Computed values

orthorhombic LaSe2S [No. 63] / r2SCAN+rVV10 / average QTAIM charge of La 1.83 e / average QTAIM charge of Se -0.28 e / average QTAIM charge of S -1.27 e
orthorhombic Ba3Rh3In [No. 63] / r²SCAN / C_abs/V of a small sphere in water (400–700 nm) 16 μm²/μm³ / C_abs/V of a small sphere in water (700–1350 nm) 5.5 μm²/μm³
rhombohedral RbScS2 [No. 166] / r²SCAN / ε(0) 13.1
amorphous Al2SiO5, C atom occupying a Si site / HSE06 (remark: this method missed its lab check; a learned potential made the glass; HSE06 spreads holes too much in silica; only 2 of 6 sites gave a value) / standard deviation of the vertical +1 → 0 trap level above the valence band edge, taken over sites 0.01 eV
monoclinic In3AsTe3 [No. 8], electrons as charge carriers / HSE06 with spin–orbit coupling / maximum S²σ/τ at 600 K for abs(S) ≥ 100 μV/K 3.1 ×10¹⁰ W/(m K² s) / maximum S²σ/τ at 900 K for abs(S) ≥ 100 μV/K 7.1 ×10¹⁰ W/(m K² s)
tetragonal Ti2MnIr2AuAl2 [No. 115] / r²SCAN / ρλ along the worst axis 22.0 ×10⁻¹⁶ Ω m²
orthorhombic Mg6ZnFeO8 [No. 65] / r2SCAN+U / bulk-to-shear modulus ratio 1.81 / longitudinal sound velocity 8.30 km s⁻¹ / transverse sound velocity 4.68 km s⁻¹ / Debye-averaged speed of sound 5.21 km s⁻¹ / Debye characteristic temperature 732 K / κL,min 2.2 W/mK
tetragonal CaAgF4 [No. 88], (110) slab, 8.1 Å film / HSE06 / surface IP 8.39 eV
monoclinic Tl2ZrS3 [No. 11], hole-type charge carriers / HSE06 with spin–orbit coupling / Seebeck coefficient at room temperature and a carrier concentration of 1e+18 cm⁻³ 413 uV/K / Seebeck coefficient at room temperature and a carrier concentration of 1e+19 cm⁻³ 220 uV/K / Seebeck coefficient at room temperature and a carrier concentration of 1e+20 cm⁻³ 71 uV/K / Seebeck coefficient at room temperature and a carrier concentration of 1e+21 cm⁻³ 19 uV/K
palmierite-type tribarium phosphate, (0001) slab, Ba termination above 3 O, from the bulk band edges / r²SCAN / surface electron affinity χ -1.46 eV
Y2Cu4AlGe3 [P-4m2] / r²SCAN / mean interband ε″ (800–2500 nm) 27
trigonal HfTaSnTe6 [No. 156], +3% uniaxial strain along [11-20], other dimensions held / r2SCAN+D3(BJ) / mean NN distance 2.869 angstrom / minimum first-shell coordination distance d_min of Te 2.832 angstrom / maximum distance from Te to its first-shell neighbors 2.928 angstrom
orthorhombic Sc5In [No. 65] / r²SCAN / ρλ along the worst axis 59.3 ×10⁻¹⁶ Ω m²
tetragonal Nb6VNi [No. 139] / r²SCAN / bulk modulus B0 173 GPa
tetragonal YPtCuGe2 [No. 119] / r²SCAN / principal EFG component Vzz at the Ge site 4.09 ×10²¹ V/m² / Ge quadrupolar coupling constant CQ (absolute value) 19.4 MHz / highest NQR transition frequency for Ge 3.21 MHz
rhombohedral CuGa4MnSe8 [No. 160] / r²SCAN / computed bandgap 0.00 eV